First-principles data

r²SCAN+rVV10 predicts that tetragonal Mg2SnSiN4 [I-42m, no. 121] has a theoretical density of 4.35 g/cc, an energy relative to the most stable decomposition products of 72 meV per atom and an atomization energy per atom of 4.81 eV per atom.
r²SCAN+U predicts that Mn2MoTc2F15 [Cc] has a theoretical density of 4.11 g/cc and an energy relative to the most stable decomposition products of 37 meV per atom.
r²SCAN+U predicts that monoclinic Co2GaF7 [C2/c, no. 15] has a theoretical density of 4.62 g/cc and an energy relative to the most stable decomposition products of 30 meV per atom.
r²SCAN+U gives hexagonal CsCrF4 [P-62m, no. 189] a theoretical density of 4.18 g/cc and an energy relative to the most stable decomposition products of -23 meV per atom.
r²SCAN predicts that trigonal ScTiPbN [P-3m1, no. 164] (P-3m1-ordered, unlike-pair fraction 17%) has a theoretical density of 8.024 g/cc, an average distance from each atom to its closest neighbor of 2.385 Å, a unit-cell parameter a of 3.263 Å and a cell length c of 28.19 Å.
r²SCAN predicts that GdB12H12 [Cc] has a theoretical density of 2.17 g/cc.
r²SCAN predicts that trigonal NiAu3In2 [P-3m1, no. 164] has a theoretical density of 13.79 g/cc, an average distance from each atom to its closest neighbor of 2.769 Å, a unit-cell parameter a of 4.601 Å, a cell length c of 5.775 Å and an average nearest-neighbor distance at the 14-coordinate Au site of 3.055 Å.
r²SCAN+rVV10 predicts that monoclinic SmBi3S6 [P21/m, no. 11] has a theoretical density of 6.35 g/cc and an energy relative to the most stable decomposition products of 7 meV per atom.